Computed values

NaIr2O6 (space group P-31m) by r2SCAN → volume 13.0 Å³ per atom
dysprosium nickel arsenide (Dy2NiAs2) (space group P63/mmc, no. 194) by r2SCAN → volume 20.4 Å³ per atom